First-principles data

formula & functional & remark & film material's bulk k-value (static, out-of-plane) & optical dielectric constant of the film's bulk crystal along the film normal \\
\hline
1L ZrS2 covered by cubic BaF2(111) & r2SCAN+rVV10 & this method missed its lab check & 7.33 & 2.30 \\